Sr2PH (space group R-3m, No. 166) | r2SCAN+rVV10 | magnetic moment per formula unit: 0.00 μB
KRu2O5(OH) (space group Cc) | r2SCAN | magnetic moment per formula unit: 0.00 μB
InIr2B2 (space group Cmmm, No. 65) | r2SCAN | magnetic moment per formula unit: 0.00 μB
RhNi15Fe4 (space group P4/mmm, No. 123) | r2SCAN | magnetic moment per formula unit: 24.57 μB
CuSiO3 (space group Pmma) | LC-ωPBE (remark: not the ground state) | magnetic moment per formula unit: 1.0 μB
NiCr(CN2)2 (space group Pnnm) | r2SCAN+rVV10 | magnetic moment per formula unit: 2.0 μB
Co6NiRu (space group Pmm2, No. 25) | r2SCAN (remark: another spin order may be lower) | magnetic moment per formula unit: 11.51 μB
Ga4TiO8 (space group C2/m) | r2SCAN | magnetic moment per formula unit: 0.00 μB
CaIr(BO3)2 (space group R-3) | r2SCAN | magnetic moment per formula unit: 0.00 μB
CdNi2Ru (space group Fm-3m, No. 225) | vdW-DF (remark: another spin order may be lower) | magnetic moment per formula unit: 2.46 μB
Fe3Mg7O10 (space group P-3m1, No. 164) | r2SCAN | magnetic moment per formula unit: 5.12 μB
ZrLu3C3 (space group I4132, No. 214) | r2SCAN (remark: the magnetic order is undecided) | magnetic moment per formula unit: 0.98 μB
HfRuSr2O6 (space group I4/m, No. 87) | LDA | magnetic moment per formula unit: 1.98 μB
CoZnTe2 (space group P-4m2, No. 115) | LDA (remark: doubtful: it relaxed to a cell whose proportions differ from the given one's by over 8%) | magnetic moment per formula unit: 0.00 μB
AgC4N3 (space group Ima2, No. 46) | r2SCAN | magnetic moment per formula unit: 0.00 μB
Fe2ThSiC (space group Cmcm, No. 63) | r2SCAN | magnetic moment per formula unit: 0.00 μB
NaEuCl3 (space group Cmcm) | r2SCAN+rVV10 (remark: the magnetic order is undecided) | magnetic moment per formula unit: 7.0 μB
SrZn4O5 (space group P63mc) | r2SCAN | magnetic moment per formula unit: 0.00 μB
In2PdNi5 (space group I4/mmm, No. 139) | PBEsol (remark: another spin order may be lower) | magnetic moment per formula unit: 1.33 μB
NiFeTiZrSb2 (space group P21/m, No. 11) | r2SCAN+rVV10 | magnetic moment per formula unit: 0.00 μB
Au2PdZr (space group Pmmn, No. 59) | r2SCAN | magnetic moment per formula unit: 0.00 μB
Al8Cu11Ni (space group R-3m, No. 166) | r2SCAN | magnetic moment per formula unit: 0.00 μB
Pt9Pd2Fe (space group P4/mmm, No. 123) | r2SCAN | magnetic moment per formula unit: 0.00 μB
RaMnO2 (space group Cmcm) | r2SCAN+rVV10 | magnetic moment per formula unit: 0.00 μB